Simulation summary

crystal, symmetry, system, experiment, theory, remark, result
Cm(HF)(BF4)2F, P2_1/m, -, -, r²SCAN, -, M_tot 0.00 μB per formula unit
zinc-blende CdS, F-43m, S vacancy, -, HSE, -, (+2/0) thermodynamic transition level above the valence band edge 1.47 eV; (+2/0) thermodynamic transition level below the conduction band edge 0.64 eV
MoBiAs, C2/m, -, -, DFT-LDA, -, mean atomic volume 21.6 Å^3/atom
CrNiIr2, Pmmm, -, -, r²SCAN, -, abs(CQ) for Ni 9.71 MHz; highest Ni NQR frequency 4.89 MHz
B0.733Ni0.267As, F-43m, randomly substituted solid solution, -, r²SCAN, -, "mixing energy per atom (ΔE_mix) 71.3 meV/atom; solid-solution interaction parameter W 0.729 eV per shared site; net spin magnetic moment per atom 0.01 μB per atom; mass density 5.62 g/cm^3; deviation from Vegard's law, (V − V_Vegard)/V_Vegard -1.2 %"
Li4RuTcO6, C2, -, -, r²SCAN, -, electron density-of-states effective mass 15 m0; 300 K effective density of conduction-band states NC 1.4e+21 cm⁻³; spacing of the two lowest conduction bands in the spin channel of the CBM 0.39 eV; mh 29 m0; density of states effective mass of holes 22 m0; VB effective density of states at 300 K 2.5e+21 cm⁻³
SbSe2, C2/m, "two-dimensional (2D) nanosheet, number of layers: 2", -, TASK, -, calculated electronic band gap 1.66 eV
SnGeF6, C2/c, -, -, r²SCAN, -, average electron effective mass 0.92 m0
La2Ir2Te, P6_3/mmc, -, -, r²SCAN+rVV10, -, EFG tensor eigenvalue Vzz for La -6.82 ×10²¹ V/m²; quadrupole asymmetry parameter for lanthanum 0.00; abs(CQ) for La 34.0 MHz; highest La NQR frequency 7.28 MHz; EFG tensor eigenvalue Vzz for Te 6.05 ×10²¹ V/m²; quadrupole asymmetry parameter for tellurium 0.00
Sr3Pt2Sn4, C2/m, -, -, r²SCAN, -, intensity reflection coefficient at 450 nm 50 %; intensity reflection coefficient at 550 nm 57 %; intensity reflection coefficient at 633 nm 57 %; intensity reflection coefficient at 650 nm 56 %
AgTeF6, Fm-3m, biaxially strained by +2.4% in the (111) plane, -, MS-B86bl, -, calculated electronic band gap 0.00 eV
BaNiHfS3, P2_1/m, -, -, r²SCAN, -, E_form -1.70 eV per atom
Ba9In3O2, P-3m1, -, -, r²SCAN, -, O 2p PDOS per atom integrated over occupied states 5.3; mean energy of the filled oxygen 2p states measured from the Fermi level -4.13 eV
MgSiO3, Pbca, "P on Si's site, site 8c at 0.05 0.73 0.66", -, r²SCAN with HSE06 band edges, -, zero-phonon line energy E_ZPL for capture of a hole by the defect with charge 0 5.15 eV; E_rel (h⁺ capture at q = 0) 3.36 eV; average phonon energy for hole capture in charge state 0 62 meV; lower-bound estimate of the Huang–Rhys parameter S for hole trapping in charge state 0 54.3; classical hole capture barrier (q = 0) 0.24 eV; emission maximum assuming radiative hole capture by a center of charge 0 1.78 eV
In4WO5, P21/c, -, -, r²SCAN, -, mean atomic volume 17.1 Å^3/atom
Y5Mg4Al(100), P4/mmm, "terminated by Mg4Al over 5 Y and, on the other side, terminated by 5 Y over Mg4Al", -, r²SCAN, -, "average surface energy 1.11 J/m^2; average of the principal surface stresses (mean of both faces, tension positive) 1.3 N/m"
PuMoF6, C2/m, -, -, r²SCAN+U, -, E_hull 94 meV/atom; mass density 6.77 g/cm^3; formation energy with SOC -3.386 eV per atom
Sc2Nb3Ge4, Pnma, -, -, r²SCAN, -, density of electronic states at εF 0.33 per eV per atom
Ti2ZnN, Cmcm, -, -, r²SCAN, -, mean atomic volume 12.6 Å^3/atom
CaBi2O4, C2/m, -, -, r²SCAN, -, electronic part of the relative permittivity (εel) 4.58; phonon contribution to the static permittivity 21.5; index of refraction 2.14; birefringence magnitude 0.355; R (below Eg) 0.132; clamped-ion polarisability 15.8 Å³ per formula unit
Rb2LiAuH6, I4/mmm, uniaxially strained by +0.5% along [100], -, TASK, -, calculated minimum direct energy gap 3.829 eV
ZrTiFe2, P4/mmm, -, -, r²SCAN, -, "real part ε1 of the complex permittivity for 633 nm light 2.6; optical dielectric constant (imaginary part, 633 nm) 19"
Mg2AuGa3, Pmm2, -, -, GGA-PBEsol, -, lowest zone-centre optic mode frequency (negative when imaginary) 33.92 cm⁻¹
TeS2, C2, holes, -, HSE06+SOC, -, thermoelectric power at 900 K and a carrier density of 1e+18 cm⁻³ 680 μV K⁻¹; thermoelectric power at 900 K and a carrier density of 1e+19 cm⁻³ 482 μV K⁻¹; thermoelectric power at 900 K and a carrier density of 1e+20 cm⁻³ 287 μV K⁻¹; thermoelectric power at 900 K and a carrier density of 1e+21 cm⁻³ 118 μV K⁻¹
Y2SeBr2, R-3m, -, -, HSE, -, calculated electronic band gap 0.00 eV
C7H7N5S, C2/c, -, -, r²SCAN+rVV10, -, EFG tensor eigenvalue Vzz for S 22.1 ×10²¹ V/m²; quadrupole asymmetry parameter for sulfur 0.48; abs(CQ) for S 37.1 MHz; highest S NQR frequency 19.2 MHz
zinc-blende ZnS, -, biaxially strained by -0.5% in the (111) plane, "unstrained ZnS (zincblende, F-43m): band gap 3.68 eV (300 K)", HSE, -, calculated electronic band gap 3.41 eV
CdSb-type ZnAs, -, V_Zn center, -, HSE, further charges may be stable, (0/-1) thermodynamic transition level above the valence band edge 0.00 eV; (0/-1) thermodynamic transition level below the conduction band edge 0.90 eV; (-1/-2) thermodynamic transition level above the valence band edge 0.03 eV; (-1/-2) thermodynamic transition level below the conduction band edge 0.87 eV
Li4Ti3S8, R-3m, -, -, r²SCAN shifted to the HSE06 gap, -, index of refraction at 589 nm for light polarized perpendicular to the c-axis 3.92; refractive index along the c axis at 589 nm 3.07
Co2AuCu2In, P3m1, at p = 16 GPa, -, r²SCAN, -, net magnetization 0.43 μB per atom
FeZn3, P63/mmc, -, -, r²SCAN, -, "real part ε1 of the complex permittivity for 633 nm light 0.45; optical dielectric constant (imaginary part, 633 nm) 23"
VPbO2, R-3m, tetrahedral magnetic structure, -, DFT-LDA, -, D(E) averaged from about 0.4 eV below to about 0.4 eV above EF 0.891 states/eV per atom; maximum local spin moment 1.226 μB